Ba2US6 (space group P42/nmc) by r2SCAN meta-GGA -> unit cell volume 475.7 Å³, number of formula units Z 2, volume per atom 26.43 Å³
tetragonal MgCdTe2 (space group I-42d, No. 122) by r2SCAN meta-GGA -> unit-cell volume (16 atoms) 552.8 Å³
InCdSb (space group R3m) by r2SCAN meta-GGA -> unit cell volume (hexagonal axes) 509.1 Å³, number of formula units Z 6
monoclinic Sr2HfSe4 (space group P2_1/m, No. 11) by HSE06 hybrid DFT -> unit cell volume (14 atoms) 434.1 Å³
triclinic CsCuS6 (space group P-1, No. 2) by SCAN -> conventional cell volume 823.0 Å³, number of atoms in the cell 32
Nb4N3 (space group R-3m) by DFT (PBEsol) -> cell volume (hexagonal axes, Z = 3) 246.6 Å³
triclinic Sc(NH2)3 (space group P-1, No. 2) by r2SCAN+D3 -> unit-cell volume 191.6 Å³, number of atoms in the cell 20
Pt2Mo-type VNi2 (space group Immm, No. 71) by r2SCAN meta-GGA -> cell volume 66.60 Å³, number of formula units Z 2